{"formula": "FeNbTa4", "sg": "C2/m", "xc": "SevenNet-0 (machine-learned potential)", "mean atomic volume [Å^3/atom]": 17.1}
{"formula": "Sc4Rh7Sn6", "sg": "Im-3m", "xc": "r²SCAN", "mean atomic volume [Å^3/atom]": 18.2}
{"formula": "As2CaSr", "sg": "P-6m2", "xc": "HISS", "mean atomic volume [Å^3/atom]": 28.7}
{"formula": "CuLa2Pd4Sb3", "sg": "P-4m2", "xc": "r²SCAN", "mean atomic volume [Å^3/atom]": 21.7}